Computed values

PET-OMAD-S (machine-learned potential) predicts that Nb6Re (space group R-3, rhombohedral) has a volume of the conventional unit cell (hexagonal axes, Z = 3) of 357.4 Å³ and a volume per atom of 17.02 Å³.

r2SCAN meta-GGA gives NdNi2B2C (space group I4/mmm, tetragonal) a volume of the conventional unit cell of 135.2 Å³ and a number of atoms in the cell of 12.

PET-OMat-S (machine-learned potential) gives akimotoite (MgSiO3) (space group R-3, rhombohedral) a volume of the conventional unit cell (hexagonal axes) of 272.1 Å³ and a number of formula units Z of 6.

DFT-LDA gives clausthalite (PbSe) a volume of the conventional unit cell (8 atoms) of 216.4 Å³.